First-principles data

We ran r2SCAN+rVV10 on KH(110) on Cu3NbS4(110), lattice match 2 and found that its shortest distance across is 1.51 Å.